DFT results

Formula; Space group; Method; Remark; Formation energy [eV/atom]
CaSe₂Sn; R-3m, no. 166; DFT-LDA; doubtful: it includes the strain energy of another functional's geometry; -1.19
BNiSe₇Y₃; P6₃, no. 173; r2SCAN meta-GGA; -; -1.44
Ga₂O₇Si₂; Fd-3m, no. 227; r2SCAN+rVV10; -; -2.43
YPd2Al; P63/mmc; BLYP; -; -1.01